Simulation summary

We ran r2SCAN on Ca2ZnSnO5 (No. 36) (at a temperature of 300 K) and found that its lattice thermal conductivity along the a axis is 7.3 W m⁻¹ K⁻¹, its b-direction phonon thermal conductivity kph is 2.5 W m⁻¹ K⁻¹ and its LTC along the c-axis is 2.3 W m⁻¹ K⁻¹. We ran HSEsol on the (110) surface of Ag2PdCoF6 (No. 2) (9.6 Å thick) and found that its surface ionization energy is 6.15 eV. We ran r2SCAN on ScTa4B6 (No. 65) and found that its elastic stiffness constant C11 is 573 GPa, its elastic stiffness constant C12 is 110 GPa, its elastic stiffness constant C13 is 160 GPa, its elastic stiffness constant C22 is 586 GPa, its elastic stiffness constant C23 is 141 GPa and its elastic stiffness constant C33 is 500 GPa. We ran r2SCAN + spin-orbit coupling on ZnSbF5 (No. 14) and found that its energy separation of the spin-split valence bands is 0.00 meV, its spin-splitting coefficient αVB is 0.00 eV Å, its spin splitting ΔCB is 0.00 meV and its conduction-band spin-splitting constant α is 0.00 eV Å. When WO2IBr (No. 9) is calculated with r2SCAN+rVV10 shifted to the HSE06 gap, the calculated onset–gap separation (E_onset − E_gap) is 0.44 eV, the absorption threshold for vertical transitions at α = 10 μm⁻¹ is 1.56 eV, the direct absorption coefficient at 589 nm is 42 per μm and the ideal solar conversion efficiency of a 0.5 micron thick PV cell without phonon-assisted absorption is 20.9 %. When α-ZnCl2 is calculated with r2SCAN and r2SCAN+rVV10, the highest polar LO phonon frequency is 327 cm-1. When alpha-WO3 (No. 129) is calculated with r2SCAN shifted to the HSE06 gap, the n⊥c (λ = 589 nm) is 2.63 and the refractive index n in the crystallographic c direction at λ = 589 nm is 2.27. Experiment gives WO3 (P21/c) a refractive index of 2.5 (single crystal, 298 K, mean of principal indices, modified Chaulnes method) and a refractive index of 2.3. We ran PBEsol on the (100) surface of TaAsO5 (No. 85) (13.3 Å thick) and found that its surface ionization energy is 7.88 eV. When La2PbBi (No. 59) is calculated with r2SCAN+rVV10, the modulus of rigidity is 27 GPa and the modulus of elasticity is 69 GPa. When Li2NaZnF6 (No. 225) is calculated with PBEsol, the lowest zone-center optical phonon frequency (negative if imaginary) is -227.7 cm-1. When α-TiAu (uniaxial [001] strain of +2.4%) is calculated with PET-OMat-S (machine-learned potential) (remark: without LO-TO splitting), the highest optical phonon frequency at Γ is 273 cm-1. We ran r2SCAN on YPt4GaAl2 (No. 166) and found that its Y 4d partial density of states at the Fermi level per eV per Y atom is 0.32, its Pt 5d partial density of states at the Fermi level per eV per Pt atom is 0.11, its Ga 4s partial density of states at the Fermi level per eV per Ga atom is 0.028, its Ga 4p partial density of states at the Fermi level per eV per Ga atom is 0.17 and its Al 3p partial density of states at the Fermi level per eV per Al atom is 0.18.